HfZrCu₂ [P4/mmm, tetragonal]; r2SCAN; electrons per atom (filled shells, Hf 5d): 3.3; band centre from the Fermi level (filled shells, Hf 5d): -2.36 eV; electrons per atom (filled shells, Zr 4d): 3.2; band centre from the Fermi level (filled shells, Zr 4d): -1.84 eV; electrons per atom (filled shells, Cu 3d): 9.6; band centre from the Fermi level (filled shells, Cu 3d): -3.45 eV